DFT results

crystal & symmetry & case & theory & result \\
\hline
schiavinatoite (NbBO₄) & - & - & r2SCAN meta-GGA & mean linear thermal expansion coefficient at 300 K within the full quasi-harmonic approximation (r2SCAN) 3.4 10⁻⁶/K; fraction of the positive contribution to thermal expansion canceled by modes with negative Grüneisen parameters at 300 K (r2SCAN) 3 % \\
monoclinic Sc₅Te₈ & C2/m, #12 & - & r2SCAN+rVV10 & average QTAIM atomic volume of Sc 11.7 Å^3; average QTAIM atomic volume of Te 41.7 Å^3 \\
tetragonal V₂WZn & P4/mmm, #123 & - & r2SCAN meta-GGA & fractional change in magnetic moment per fractional change in volume 4.52; K 164 GPa \\
monoclinic Pd₂Cu₂As & C2/c, #15 & - & r2SCAN meta-GGA & reflectance (λ = 450 nm) 51 %; reflectance (λ = 550 nm) 57 %; reflectance (λ = 633 nm) 57 %; reflectance (λ = 650 nm) 57 % \\
LiNdGeO4 & Pbcn & at 300 K & r2SCAN meta-GGA & intragrain lattice thermal conductivity along a for a grain size of 100 nm 3.7 W/m-K; lattice thermal conductivity along the b axis within a single 100 nm grain 2.8 W/m-K; lattice thermal conductivity along the c axis within a single 100 nm grain 3.3 W/m-K \\
monoclinic Ag₈Sn₃WTe₄S₈ & Cm, #8 & - & r2SCAN+rVV10 & ρ 5.90 g/cm3; E_hull (compound itself excluded from the hull) 159 meV/atom; cohesive energy of the solid 3.47 eV atom⁻¹ \\
trigonal Ti₅Ru₅Sb & P3m1, #156 & - & r2SCAN+rVV10 & compression modulus 203 GPa \\
tetragonal Ti₂VB₂ & P4/mbm, #127 & neutral He at an interstitial site, calculated in a cell of 30 atoms & LAK & density of states within about 0.4 eV of the Fermi energy 0.735 states/eV per atom \\
Mg₂Sn(111) [Fm3̄m]/YSF(0001) [P6₃/mmc] & - & - & r2SCAN+rVV10 & ideal work of separation (W_sep) 0.89 J/m²; shortest distance across the interface 1.91 Å; interface dipole Δ -1.01 eV \\
orthorhombic Ni₆TaSb & Cmmm, #65 & - & r2SCAN meta-GGA & average volume per atom 12.2 A^3/atom \\
orthorhombic Ba₂RhIrIn₄ & Amm2, #38 & - & r2SCAN meta-GGA & worst-axis ρ0λ 33.5 ×10⁻¹⁶ Ω m² \\
orthorhombic Pt₁₀CdIn & Cmmm, #65 & (001) plane strained biaxially by -0.8% & PET-MAD-S 1.6 (machine-learned potential) & E_strained − E_unstrained 1.166 meV/atom; mean in-plane stress σ∥ (positive = tensile) -1.498 GPa \\
TmTl(111) [Pm3̄m]/FeSn₂(110) [I4/mcm] & - & - & r2SCAN+rVV10 & ideal work of separation (W_sep) 2.40 J/m²; shortest distance across the interface 2.91 Å; Φ(TmTl) − Φ(FeSn₂) -1.43 eV \\
orthorhombic Mg₅Sn₂ & Cmcm, #63 & - & r2SCAN meta-GGA & Sn 5s electron count per atom (filled states) 1.8; occupied Sn 5s band center relative to the Fermi level -7.43 eV; Sn 5p electron count per atom (filled states) 4.2; occupied Sn 5p band center relative to the Fermi level -2.34 eV \\
orthorhombic SrLa₄Bi₅ & Immm, #71 & - & r2SCAN+rVV10 & closest La–Bi contact distance 3.26 Å; closest Sr–Bi contact distance 3.32 Å \\
Hg3OCl4 & P213 & - & HSE06 hybrid DFT & calculated electronic band gap 2.77 eV \\